Simulation summary

orthorhombic Ti3CO2 (Fddd) by PBEsol+DMFT at 600 K, paramagnetic → DMFT mass enhancement 1.23, Sommerfeld constant per formula unit calculated within DMFT 6.3 mJ/(mol K²), instantaneous local moment from dynamical mean-field theory 1.503 Bohr magnetons, DMFT persistent local moment 0.11 Bohr magnetons, Eg (DMFT, paramagnetic) 0.0 eV